TiP-type HfAs in P63/mmc | r²SCAN | superconducting temperature at other mu star (0.10): 0.00 K | superconducting temperature at other mu star (0.16): 0.00 K
orthorhombic Ca₂SnO₄ in Pbam, O interstitial | r2SCAN with HSE06 band edges | transition level above valence band (+2/+1): 0.38 eV | transition level below conduction band (+2/+1): 4.12 eV | transition level above valence band (+1/0): 1.04 eV | transition level below conduction band (+1/0): 3.46 eV | transition level above valence band (0/-2): 2.83 eV | transition level below conduction band (0/-2): 1.66 eV
BaAg2Au4 in I4/mmm | r²SCAN | field gradient Vzz (Ba): -0.68 ×10²¹ V/m² | field gradient's asymmetry (Ba): 0.00 | quadrupole coupling size (Ba): 3.87 MHz | highest NQR line (Ba): 1.94 MHz
trigonal Fe₂Pt in P-3m1 | r2SCAN-L | density of states within about 0.2 eV of the Fermi level: 1.089 states/eV per atom | spin polarisation near the Fermi level: -74.60 % | largest spin moment on one atom: 2.983 μB
monoclinic BaSr₅Te₆ in C2/m | r2SCAN+rVV10 and r2SCAN | hole Frohlich coupling: 1.74 | hole polaron binding: 35 meV | hole polaron mass: 0.86 m_e | mean longitudinal polar phonon: 20 meV
orthorhombic Ba₄ZnGa₃ in Pmm2 | r²SCAN | mean Bader charge (Ba): 1.02 e | mean Bader charge (Zn): -0.84 e | mean Bader charge (Ga): -1.09 e
tetragonal K₂PtCl₄ in P4/mmm | r2SCAN+rVV10 shifted to the HSE06 gap | refractive index at long wavelengths: 1.74 | electronic permittivity: 3.03 | refractive index at 589 nm: 1.77 | birefringence at long wavelengths: 0.152 | birefringence at 589 nm: 0.165 | Abbe number: 34 [expt.: refractive index 1.553 (at 589 nm, along c)]
Sc3AlO6 in R-3, Al 2p3/2 core level | HSE06 | binding energy from the valence band top: 70.37 eV